| compound | space group | method | cell volume [Å³] | number of formula units Z |
|---|---|---|---|---|
| BaPb$_{3}$ | Pm$\bar{3}$m | PBE | 136.2 | 1 |